Task: estimate the r2SCAN meta-GGA result for NiH (Fm-3m).
Answer: unit cell volume 49.98 Å³ and number of atoms in the cell 8

Task: estimate the r2SCAN+rVV10 result for cesium trifluoride (CsF₃) (R3̄m, rhombohedral).
Answer: cell volume (hexagonal axes) 222.0 Å³, number of formula units Z 3 and volume per atom 18.50 Å³

Q: What does PET-OMAD-S (machine-learned potential) give for Cd₃MgSeTe₃ (Pmm2, orthorhombic)?
A: The cell volume V is 259.2 Å³, the number of formula units Z is 1 and the volume per atom is 32.40 Å³.

Q: What does r2SCAN+rVV10 give for TiSnS₄ (P3m1, trigonal)?
A: The volume of the unit cell is 128.8 Å³ and the number of formula units Z is 1.